Compound	Space group	Theory	Remark	Result
Sc3AlO6	R-3, #148	MACE-MPA-0 (machine-learned potential)	-	volume of the conventional unit cell (hexagonal axes, Z = 6) 666.8 Å³; volume per atom 11.11 Å³
Sn2GeSiO8	Cmmm, #65	r2SCAN	-	volume of the conventional unit cell (24 atoms) 246.9 Å³
Ba2LiO3	Immm, #71	HSE06	-	volume of the conventional unit cell 205.0 Å³; number of formula units Z 2; volume per atom 17.09 Å³
PtZnC4N4	P42/mcm, #132	PET-MAD-S 1.6 (machine-learned potential)	-	volume of the conventional unit cell 387.8 Å³; number of atoms in the cell 20
MnNiTi2O6	R3, #146	PET-OMat-S (machine-learned potential)	not the ground state	volume of the conventional unit cell (hexagonal axes) 324.0 Å³; number of atoms in the cell 30; volume per atom 10.80 Å³
Hf2FeN2	I4/mmm, #139	PET-OMat-S (machine-learned potential)	-	volume of the conventional unit cell 117.4 Å³; number of formula units Z 2
YBiTe3	R3m	r²SCAN+rVV10	-	volume of the conventional unit cell (hexagonal axes, 15 atoms) 519.8 Å³
Ga2PAs	Pmn21	PET-OMAD-S (machine-learned potential)	-	volume of the conventional unit cell 170.8 Å³; number of formula units Z 2
Al4LaY	F-43m, #216	PET-OMAD-S (machine-learned potential)	-	volume of the conventional unit cell (Z = 4) 497.0 Å³
R-phase bismuth ferrite	-	PET-OMat-S (machine-learned potential)	not the ground state	volume of the conventional unit cell (hexagonal axes, Z = 6) 388.0 Å³
sodium telluride	Pnma, #62	SevenNet-l3i5 (machine-learned potential)	-	volume of the conventional unit cell 361.4 Å³; number of formula units Z 4
Sr2VN3	C2/c, #15	r²SCAN+rVV10	-	volume of the conventional unit cell (Z = 8) 760.8 Å³
AgAlSnTe4	I-4, #82	r²SCAN+rVV10	-	volume of the conventional unit cell (14 atoms) 464.1 Å³
NiSc2TiO6	R3, #146	r²SCAN+U	-	volume of the conventional unit cell (hexagonal axes) 325.8 Å³; number of atoms in the cell 30
RbWBr6	R-3m, #166	PET-OMat-S (machine-learned potential)	-	volume of the conventional unit cell (hexagonal axes, 24 atoms) 884.2 Å³; volume per atom 36.84 Å³
LiNO2	Imm2, #44	MACE-MPA-0 (machine-learned potential)	-	volume of the conventional unit cell (8 atoms) 85.66 Å³; volume per atom 10.71 Å³
Cs2HfI6	Fm-3m	LDA	-	volume of the conventional unit cell (36 atoms) 1425 Å³
Al2GaN2As	P3m1, #156	MS-B86bl	-	volume of the conventional unit cell 83.89 Å³; number of atoms in the cell 6; volume per atom 13.98 Å³
Ta7Rh6	R-3m, #166	r2SCAN	-	volume of the conventional unit cell (hexagonal axes) 627.6 Å³; number of atoms in the cell 39; volume per atom 16.09 Å³
Ti4VZn5	Pmmm, #47	r2SCAN	-	volume of the conventional unit cell (10 atoms) 150.4 Å³; volume per atom 15.04 Å³
ordered Cd0.75Zn0.25S	R-3m, #166	PBEsol	-	volume of the conventional unit cell (hexagonal axes) 449.7 Å³; number of atoms in the cell 24
RhMn3O6	P21/c, #14	PBE+U	-	volume of the conventional unit cell 215.0 Å³; number of formula units Z 2
BaSrZr2O6	Amm2, #38	SevenNet-l3i5 (machine-learned potential)	-	volume of the conventional unit cell 302.5 Å³; number of atoms in the cell 20; volume per atom 15.12 Å³
LiMgF3	R3c, #161	PBE	-	volume of the conventional unit cell (hexagonal axes, 30 atoms) 312.0 Å³